Simulation summary

Mn2N (P-31m) / r2SCAN / magnetic moment per formula unit 0.00 μB